Sr2InAlO5 (P-1, triclinic) was studied in r2SCAN, where its magnetic moment equals 0.00 μB per formula unit. Within r2SCAN+rVV10, beta-As2Te3 (R-3m, rhombohedral) is found to have a total magnetic moment per formula unit of 0.00 μB. Cs2CuMnI2Cl4 (Fmmm, orthorhombic) was studied in TM (remark: another spin order may be lower), where its magnetic moment per formula unit equals 4.0 μB. ZrPtGa (Pnma, orthorhombic) was studied in r2SCAN, where its magnetic moment per formula unit equals 0.00 μB. Within r2SCAN+rVV10, MgZn2Be2Te5 (P222_1, orthorhombic) is found to have a total spin moment of 0.00 μB per formula unit. Within r2SCANh, Mo2Si2O7 (C2/m) is found to have a net moment m per formula unit of 0.00 μ_B. MnTlP (P4/nmm, tetragonal) was studied in r2SCAN+rVV10, where its net moment m per formula unit equals 0.00 μ_B. LiLaGe2 (Pnma, orthorhombic) was studied in r2SCAN+rVV10, where its net magnetic moment equals 0.00 μB per formula unit. Within r2SCAN, BaAg6F12 (R-3m, rhombohedral) is found to have a total spin moment of 0.00 μB per formula unit. Within LDA, TiV2S4Se2 (P-3m1) (remark: another spin order may be lower) is found to have a magnetic moment of 1.32 μB/formula unit. MnPt4Ni5 (P4/m, tetragonal) was studied in PBEsol (remark: another spin order may be lower), where its net magnetic moment equals 7.51 μB/formula unit. RbInSe2 (I-42d, tetragonal) was studied in r2SCAN+rVV10, where its net magnetic moment equals 0.00 μB per formula unit. CsYCu2P2 (P-3m1, trigonal) was studied in BEEF-vdW, where its magnetic moment per formula unit equals 0.00 μB. Mn3CTe (P-4m2, tetragonal) was studied in r2SCAN, where its magnetic moment per formula unit equals 0.00 μB. KHf3Ti6Sn2Bi3 (C2/m, monoclinic) was studied in r2SCAN, where its total magnetic moment equals 0.00 μB/formula unit. Within LDA, VRuPt2 (P4/mmm, tetragonal) is found to have a total spin moment per formula unit of 0.21 μB.